DFT results

At the DD-RSH-CAM level, antisite Cd on the Sn sublattice in Cd1 F6 Sn1 in R-3, rhombohedral shows a transition level above valence band (-1/-2) of 5.05 eV and a transition level below conduction band (-1/-2) of 5.29 eV.

At the hybrid DFT (HSE06) level, Si on Al's site in GaAlP2 in P-4m2 shows a transition level above valence band (+1/0) of 2.22 eV and a transition level below conduction band (+1/0) of 0.07 eV.

At the DFT (r2SCAN) level, N at the O position complexed with Si at the Al position in α-Al₂O₃ in R-3c, rhombohedral (remark: N_O–Si_Al(+4) may not be converged) shows a transition level above valence band (+4/+3) of -0.57 eV.

At the r2SCAN with HSE06 band edges level, antisite N on the In sublattice in ordered In₀.₇₅Ga₀.₂₅N in Cm, monoclinic (crystallographic site 2a located at 0, 0, 0) (remark: further charges may be stable) shows a transition level above valence band (+2/+1) of 0.98 eV and a transition level below conduction band (+2/+1) of 0.03 eV.

At the DD-RSH-CAM level, C at the O position in zircon-type ScPO₄ (remark: further charges may be stable) shows a transition level above valence band (+4/+2) of 3.12 eV, a transition level below conduction band (+4/+2) of 5.75 eV, a transition level above valence band (+2/+1) of 3.32 eV, a transition level below conduction band (+2/+1) of 5.56 eV, a transition level above valence band (+1/0) of 3.78 eV and a transition level below conduction band (+1/0) of 5.09 eV.

According to DD-RSH-CAM, antisite Al on the Si sublattice in kyanite (Al₂SiO₅) (2i position, fractional coordinates 0.31, 0.29, 0.67) (remark: further charges may be stable) has a transition level above valence band (0/-1) of 2.79 eV and a transition level below conduction band (0/-1) of 7.20 eV.

At the PBE0 level, W at the Hf position complexed with the O vacancy in ordered Hf₀.₅Zr₀.₅O₂ in Pc, monoclinic (ordered alloy phase) shows a transition level above valence band (+4/+3) of 3.37 eV, a transition level above valence band (+3/+2) of 3.63 eV, a transition level above valence band (+2/+1) of 3.77 eV, a transition level above valence band (+1/0) of 4.16 eV and a transition level above valence band (0/-2) of 4.96 eV.

According to hybrid DFT (HSE06), the H interstitial in ordered Ga₀.₁₂₅Al₀.₈₇₅N in Cm, monoclinic has a transition level above valence band (+1/-1) of 3.07 eV and a transition level below conduction band (+1/-1) of 2.16 eV.

At the r2SCAN+rVV10 with HSE06 band edges level, Br on Se's site in BaSe3 in P-421m (site 4e at 0.19 0.69 0.48) shows a transition level above valence band (+1/0) of 0.78 eV, a transition level below conduction band (+1/0) of 1.13 eV, a transition level above valence band (0/-1) of 1.19 eV and a transition level below conduction band (0/-1) of 0.73 eV.

According to hybrid DFT (HSE06), the Se vacancy in As2 S2 Se1 in P2₁/c, monoclinic (remark: further charges may be stable) has a transition level above valence band (+2/0) of 0.77 eV, a transition level below conduction band (+2/0) of 1.02 eV, a transition level above valence band (0/-1) of 1.43 eV and a transition level below conduction band (0/-1) of 0.36 eV.

According to DD-RSH-CAM, Mg at the Ga position in cuspidine-type Pr₄Ga₂O₉ (4e Wyckoff site, (x, y, z) = (0.15, 0.19, 0.62)) (remark: further charges may be stable; 4f levels left out) has a transition level above valence band (+2/+1) of 1.53 eV, a transition level below conduction band (+2/+1) of 5.13 eV, a transition level above valence band (+1/-1) of 2.02 eV and a transition level below conduction band (+1/-1) of 4.65 eV.

At the r2SCAN+rVV10 with HSE06 band edges level, Ti at the Al position in Al1 Cl6 I1 in P2₁, monoclinic shows a transition level above valence band (+1/-1) of 1.58 eV and a transition level below conduction band (+1/-1) of 1.84 eV.